Computed values

r2SCAN meta-GGA gives Ni6IrSb (Fm-3m, cubic) a unit-cell volume (Z = 4) of 387.2 Å³ and a volume per atom of 12.10 Å³.
MACE-MPA-0+D3(BJ) (machine-learned potential) gives Sr2TaNbO7 (Cm) a cell volume of 398.1 Å³ and a number of formula units Z of 2.
DFT (PBEsol) predicts that K5AuCl4 (C2/m, monoclinic) has a cell volume (20 atoms) of 630.8 Å³ and a volume per atom of 31.54 Å³.
r2SCAN meta-GGA predicts that TaMnNi2 (P4/mmm, tetragonal) has a volume of the conventional unit cell of 49.96 Å³ and a number of formula units Z of 1.
SevenNet-l3i5 (machine-learned potential) predicts that LuAlNb2O8 (Cm) has a volume of the unit cell of 330.1 Å³ and a number of formula units Z of 2.
r2SCAN meta-GGA gives Sr4Be2ZrSi3O14 (Cm, monoclinic) a volume of the unit cell of 633.6 Å³, a number of atoms in the cell of 48 and a volume per atom of 13.20 Å³.
vdW-DF2 predicts that TiWAl (I4mm, tetragonal) has a volume of the unit cell (6 atoms) of 101.4 Å³.
MACE-MPA-0 (machine-learned potential) predicts that TiHfSb (I4mm) has a conventional cell volume of 118.2 Å³ and a number of atoms in the cell of 6.
PET-OMAD-S (machine-learned potential) predicts that TlSbSe2 (R-3m, rhombohedral) has a unit cell volume (hexagonal axes) of 328.6 Å³ and a number of atoms in the cell of 12.
MACE-MPA-0+D3(BJ) (machine-learned potential) predicts that VSeSH (Pm) has a conventional cell volume of 114.8 Å³ and a number of atoms in the cell of 8.
r²SCAN+rVV10 predicts that BaAuC6 (R3m, rhombohedral) has a unit cell volume (hexagonal axes) of 1383 Å³ and a number of atoms in the cell of 96.
DFT (PBEsol) gives SrFe2Bi2 (I4/mmm, tetragonal) a cell volume of 232.6 Å³, a number of formula units Z of 2 and a volume per atom of 23.26 Å³.